orthorhombic LaWO4 (space group #65) | MACE-MPA-0 (machine-learned potential) | lowest zone-center optical phonon frequency (negative if imaginary): 36.92 1/cm